crystal & symmetry & method & E$_{b}$^exc of the direct-exciton ground state [eV] & lowest optically allowed excitonic transition energy [eV] & BSE refractive index at 589 nm \\
\hline
Rb$_{2}$LiYCl$_{6}$ & Fm$\bar{3}$m & HSE06+BSE & 1.635 & 5.251 & 1.850 \\